r2SCAN meta-GGA gives the (021) face of WRu6Al5 (Cmmm) (Ru-terminated, with Al, Ru, Al, Ru, Al, Ru and W beneath) a work function of 4.51 eV.

PBEsol+D3(BJ) predicts that Si_As (6-fold site) in a sheet of arsenic triselenide (12.5% Si doping) (remark: doubtful) has a work function of 4.53 eV.

r2SCAN meta-GGA gives the (110) surface of Ba4Mg3Ag (P4/mmm) (8.9 Å film) a work function of 2.51 eV.

HSE06 hybrid DFT predicts that the (010) face of Hf2CuGe (P21/m) (d_slab = 7.5 Å) has a work function of 3.56 eV.

r2SCAN meta-GGA gives the (101) face of Sc2MgZr (P4/mmm) (terminated by half a plane of Zr, with Sc beneath) a work function of 3.39 eV.

DFT (PBEsol) gives a (101) film of Co2PtNi2Al5 (about 8 Å thick (on the ordered crystal's own axes), with Si for the outermost Al) a work function of 4.54 eV.

r2SCAN meta-GGA gives the (10-10) face of Ca9Ge3N2 (P-3m1) (CaGe-terminated, with 2 Ca beneath) a work function of 3.24 eV.

r2SCAN meta-GGA gives the (10-11) face of Pd6Te (R-3m) (Te-terminated, with Pd beneath) a work function of 4.70 eV.

r2SCAN meta-GGA predicts that a (110) film of PtHg (about 8 Å thick, with Cd for the outermost Hg) has a work function of 4.51 eV.

r2SCAN meta-GGA gives the (10-11) surface of Ba6In5N (R-3c) (ending in half a plane of N over In) a work function of 2.87 eV.

r2SCAN meta-GGA predicts that the (20-1) surface of Ba2GaSn3 (Cm) (ending in Sn over Ba and Sn) has a work function of 3.54 eV.

r2SCAN meta-GGA predicts that the (100) face of TaPd (P4/nmm) (d_slab = 4.9 Å) has a work function of 4.13 eV.

r2SCAN meta-GGA predicts that the (10-11) surface of ZnCr3(SO4)6 (R3) (ending in O (out of SO) over S (out of SO) and 2 O) has a work function of 8.39 eV.

r2SCAN meta-GGA predicts that the (111) face of Ta3Zn2N (P4132) (terminated by 3 Ta, with 3 Zn beneath) has a work function of 4.12 eV.

r2SCAN meta-GGA predicts that the (10-11) surface of C14 Laves phase TiFe2 (P63/mmc) (ending in Ti over 2 Fe) has a work function of 4.02 eV.

r2SCAN meta-GGA predicts that the (112) surface of Sc2NbNi9 (P4/mmm) has a work function of 4.23 eV.

r2SCAN meta-GGA gives the (10-11) surface of BaSn3 (P63/mmc) (ending in 2 Sn over Ba) a work function of 3.72 eV.

DFT (PBEsol) gives the (100) face of Ir3Ni (I4/mmm) (d_slab = 3.7 Å) a work function of 5.60 eV.

r2SCAN meta-GGA gives the (110) surface of Sr3Ni4Zn4 (I-43m) (no spin) a work function of 2.37 eV.

DFT (PBEsol) gives the (110) face of AgCu6 (Immm) (d_slab = 10.5 Å) a work function of 4.84 eV.

r2SCAN meta-GGA gives the (112) surface of Pd5HgP (P4/mmm) a work function of 4.84 eV.

r2SCAN meta-GGA predicts that the (100) face of Mg2B25 (P-4n2) (terminated by half a plane of B, with Mg2B beneath) has a work function of 3.62 eV.

r2SCAN+rVV10 predicts that the (001) surface of Sc2Ti3Si4 (P21/c) has a work function of 3.73 eV.

r2SCAN meta-GGA predicts that the (13-3) face of CuCo3O6 (C2/m) has a work function of 5.96 eV.

r2SCAN+SOC predicts that the (100) face of LaAg2Sn2 (I4/mmm) (d_slab = 9.0 Å) has a work function of 3.83 eV.

r2SCAN meta-GGA predicts that the (001) surface of Cu7Ag (Pmmm) (ending in Cu over Cu, Cu, Cu, Cu, Cu and Cu) has a work function of 4.41 eV.

HSE06 hybrid DFT predicts that the (11-20) face of CaCu2As2 (P-3m1) (d_slab = 6.0 Å) has a work function of 4.30 eV.

r2SCAN meta-GGA gives the (001) face of Co5Al6 (Immm) (Co-terminated, with CoAl2 beneath) a work function of 4.64 eV.

TASK predicts that the (11-20) face of MgAlB4 (P6/mmm) (d_slab = 6.1 Å) has a work function of 4.38 eV.

r2SCAN meta-GGA predicts that the (0001) face of Nb2NiAl3 (P63/mmc) (terminated by 3 Al, with Nb beneath) has a work function of 4.48 eV.

SOGGA predicts that the (100) surface of Ti2Pd2In (P4/mbm) (14.7 Å film) has a work function of 3.88 eV.

r2SCAN+rVV10 predicts that the (211) face of iron ditelluride (Pa-3) has a work function of 4.94 eV.